First-principles data

When Nb6WRh [I4/mmm, no. 139] is calculated with r2SCAN, the average QTAIM atomic volume of Nb is 16.3 Å³, the average QTAIM atomic volume of W is 20.0 Å³ and the average QTAIM atomic volume of Rh is 19.7 Å³.
When Ni(H3PO4)2(H2PO4)2 [P-1, no. 2] is calculated with r2SCAN+U+rVV10, the average QTAIM atomic volume of Ni is 8.8 Å³, the average QTAIM atomic volume of H is 1.4 Å³, the average QTAIM atomic volume of P is 2.8 Å³ and the average QTAIM atomic volume of O is 15.8 Å³.
When NaEu2Te3 [C2/c, no. 15] is calculated with r2SCAN+rVV10, the average QTAIM atomic volume of Na is 10.1 Å³, the average QTAIM atomic volume of Eu is 20.9 Å³ and the average QTAIM atomic volume of Te is 49.1 Å³.
When MnV3S8 [P63mc] is calculated with r2SCAN, the average QTAIM atomic volume of Mn is 9.3 Å³, the average QTAIM atomic volume of V is 8.8 Å³ and the average QTAIM atomic volume of S is 22.8 Å³.